Calculated properties

crystal  symmetry  case  theory  thermoelectric power for 10²¹ electrons/cm³ at 600 K assuming a relaxation time inversely proportional to the density of states [uV/K]  S (p-type, 10²¹ cm⁻³, 600 K, 1/τ ∝ DOS) [uV/K]
As2S3  P63cm  temperature: 600, bands: hse06, doping: 21  Boltzmann transport with scattering in proportion to the density of states (r2SCAN's bands fitted to HSE06's, with spin-orbit coupling)  -112  35